SO6I2 [C2/c]; PBE+D3(BJ); unit cell volume 593.4 Å³; number of atoms in the cell 36
Br3IK2Te [Fmm2, no. 42]; PET-MAD-S 1.6 (machine-learned potential); unit cell volume (28 atoms) 1066 Å³
AgBr6CsIn [C2, no. 5]; r2SCAN+rVV10; unit cell volume 676.4 Å³; number of atoms in the cell 18
MgHgPb2As4 [I-4]; r2SCAN+rVV10; unit cell volume 467.5 Å³; number of formula units Z 2; volume per atom 29.22 Å³